Cu3PSe3S (space group Cm) | ensemble Monte Carlo (on r2SCAN's valleys corrected by HSE06) | relative decrease in electron velocity between the peak-velocity field and twice that field: 5 % | maximum electron drift velocity: 0.63 10⁷ cm/s | E-field to attain 90% of max. electron velocity: 21 kV/cm | μ_e along the field (Monte Carlo): 500 cm² V⁻¹ s⁻¹ | ensemble-averaged electron energy at a field strength of 20 kV/cm: 0.074 eV | mean electron velocity over the first 50 nm of travel (E = 20 kV/cm): 0.55 10⁷ cm/s